Computed values

Crystal, Space group, Method, Remark, Net moment per formula unit [μB]
WFe4, Fmmm, GGA-PBEsol, doubtful: it relaxed to a cell whose proportions differ from the given one's by over 8%; other calculations of this phase find no net moment, 8.3
HfZr14Ti, Amm2, r2SCAN meta-GGA, -, 0.98
Sn6SiO8, P6_3mc, HSE06 hybrid DFT, -, 0.00
Eu2GdUO6, Fm-3m, r2SCAN+U, -, 22.0
BaB2Se6, Cmce, r2SCAN meta-GGA, -, 0.00
NaGdTi2O6, Cmcm, r2SCAN meta-GGA, -, 0.00
Sc5Te4, I4/m, r2SCAN+rVV10, the magnetic order is undecided, 4.25
GaAl3N4, P3m1, r2SCAN meta-GGA, -, 0.00
LaPSeS3, Pnnm, r2SCAN+rVV10, -, 0.00
Ba3AgCoFeO8, Cm, r2SCAN+U, the magnetic order is undecided, 8.00
Li3PaS4, P2/c, r2SCAN meta-GGA, -, 0.00
Ba2LaRuO6, Fm-3m, r2SCAN+D3(BJ)-ATM, not the ground state, 3.0
MnRhNiSi, F-43m, r2SCAN meta-GGA, another spin order may be lower, 4.84
CoAg, P-6m2, r2SCAN meta-GGA, another spin order may be lower, 1.81
ScHfCo4, F-43m, r2SCAN meta-GGA, -, 4.11
Co2RhSe6, C2/m, r2SCAN meta-GGA, -, 0.00
Al2ZrO5, Pmmn, r2SCAN meta-GGA, -, 0.00
Cu2SnTaTe5, P1, r2SCAN+rVV10, -, 0.00
C4H12F2CuN20, P4nc, PBEsol+D3(BJ), another spin order may be lower, 1.00
MnS6F2, C2/m, r2SCAN+rVV10, -, 0.00
Fe3Cd, Cmmm, GGA-PBEsol, doubtful: a reported test of magnetic order or of stability may not show what is said of it; another spin order may be lower, 7.27
Pb3TiO5, P2_1/m, r2SCAN meta-GGA, -, 0.00
Co2Ge, Fm-3m, HSE06 hybrid DFT, doubtful; another spin order may be lower, 1.21
tetrachlorostannane, P2_1/c, r2SCAN+rVV10, -, 0.00
A15 V3Ga, Pm-3n, revPBE, -, 0.99
Na2Sc2RhO6, C2/m, r2SCAN meta-GGA, -, 0.00
LaMnFeCrN4, Cc, r2SCAN meta-GGA, -, 2.0
Fe3Al2Si4, Cmcm, RPBE, -, 0.00
Y2NiO4, Cmce, r2SCAN meta-GGA, -, 0.00
ZnGeP2, Pna21, HSE06 hybrid DFT, -, 0.00
Ca15Hf2Ti13Tc2O48, P1, r2SCAN meta-GGA, the magnetic order is undecided, 2.00
MnFe11Co4Pd2Ni2, I4mm, BEEF-vdW, another spin order may be lower, 39.80